Calculated properties

Formula, Space group, Functional, Electron density of states mass [m_e], Effective density of conduction states at 300 K [per cm³], Distance to the next conduction band [eV], Hole mass [m_e], Hole density of states mass [m_e], Effective density of valence states at 300 K [per cm³]
RbCa2GaO4, Cmcm, r2SCAN meta-GGA, 0.44, 7.3e+18, 0.80, 3.5, 9.7, 7.6e+20